DFT results

Compound	Space group	Case	observed	Functional	Remark	net magnetization [Bohr magnetons per atom]
Mn7N2Zn	P4/mmm	-	-	DFT (r2SCAN)	-	1.15
Ti2NbCdB4	P-6m2	-	-	DFT (r2SCAN)	-	0.00
BrC2ClSSc4	P63mc	-	-	DFT (r2SCAN)	-	0.00
Mn3Pd	Pm-3m	-	-	DFT (PBEsol)	-	0.36
AlFe	Imma	under biaxial strain of +3% in the (001) plane	-	DFT (r2SCAN)	-	1.14
Br5Li2Mn	Cm	-	-	r2SCAN+U+rVV10	-	0.00
MoP2	Cmc21	-	-	DFT (r2SCAN)	-	0.00
CrMnV2	F-43m	-	-	DFT (r2SCAN)	-	0.09
BiCoY3	P21/m	-	-	r2SCAN+rVV10	-	0.45
Fe2Ni3Pt2	Cmmm	under uniaxial strain of -0.5% in the [100] direction	-	BEEF-vdW	-	1.14
ClO4PU	Cmcm	-	-	r2SCAN+U	-	0.29
Ba2IrO6	P63mc	-	-	DFT (r2SCAN)	-	0.11
MgB2O4	P21/c	-	-	DFT (r2SCAN)	-	0.00
AuBi4Mo2O16Re	P1	-	-	DFT (r2SCAN)	-	0.00
BNbTl	Cmcm	-	-	DFT (r2SCAN)	-	0.00
CoBiO	R-3m	-	-	GAM	-	0.95
BaHgUBr6	P-31c	-	-	r2SCAN+rVV10	-	0.22
Au4Cr3Pt	P2/m	under uniaxial strain of -1.2% in the [100] direction	-	DFT (r2SCAN)	-	0.00
F9Tl3VZn2	P-3m1	-	-	r2SCAN+U	-	0.20
Cl4CsPu	P21/c	-	-	r2SCAN+U	-	0.83
Sr3Ge2B6O16	P-1	-	-	DFT (r2SCAN)	-	0.00
C13H15Fe2O6PS2	P-1	-	-	r2SCAN+rVV10	-	0.00
CrGeNO	Pmc21	-	-	DFT (r2SCAN)	-	0.00
tetragonal spinel CoMn2O4	-	-	CoMn2O4 (spinel): saturation moment per atom 0.014 μB (4 K)	r2SCAN+U	-	0.00
B15Cu16PSe31Si	P1	-	-	r2SCANh	-	0.00
MnRuZn2	P4/mmm	-	-	DFT (r2SCAN)	-	1.13
L12 Cu3Au	Pm-3m	-	-	DFT (r2SCAN)	-	0.00
cubic double perovskite Ba2IrO6Y	-	-	-	DFT (r2SCAN)	-	0.20
In3MnSr	Pm-3m	-	-	DFT (r2SCAN)	-	0.00
Ni5O8(100) slab	C2/m	13.5 Å thick film	-	DFT (PBEsol)	not the ground state	0.24
FO3V2	Cmcm	-	-	r2SCAN+U	-	0.00
Ta2O2N	P63/m	-	-	DFT (r2SCAN)	-	0.00